DFT results

melt-quenched amorphous ZrSrOx (Zr:Sr = 60:40) by r2SCAN with HSE06's shift (remark: a learned potential made the glass) => calculated Tauc gap 5.286 eV, refractive index at 633 nm 2.001
RbMg(CO3)F (P-62m, no. 189) by r2SCAN meta-GGA => electronic permittivity 2.34, ionic permittivity 4.11, refractive index 1.53, birefringence 0.120, reflectance below the gap 0.044, electronic polarisability 6.79 Å³ per formula unit
Ti2CS (P63/mmc) by r2SCAN meta-GGA => mean Bader charge (Ti) 1.66 e, mean Bader charge (C) -2.03 e, mean Bader charge (S) -1.29 e
BaCuPdF6 (C2, no. 5) by r2SCAN meta-GGA => bulk over shear modulus 4.47, longitudinal sound speed 3.98 km/s, transverse sound speed 1.65 km/s, mean sound speed 1.87 km/s, Debye temperature 219 K, minimum lattice thermal conductivity 0.63 W/(m K)